Calculated properties

thallium lead bismuth selenide (Tl<sub>3</sub>Pb<sub>2</sub>BiSe<sub>6</sub>) in C2/m, #12 by r2SCAN+rVV10 → partial DOS of Se 4p states at E<sub>F</sub> per eV and Se atom 0.54
Ba<sub>3</sub>SbAs in Pnma, #62 by DD-r2SCANH with spin-orbit coupling → calculated energy band gap 1.68 eV
cesium rubidium uranium selenide (CsRbUSe<sub>3</sub>) in C2/c, #15 by r2SCAN+rVV10 → volume 38.7 Å³ per atom
TiPt<sub>2</sub>Se<sub>5</sub>Te in Cm, #8, pressurized to 6 GPa by r2SCAN+D3(BJ) → longest Te bond length in the first coordination shell 2.831 Å, relative volume change -11.10 %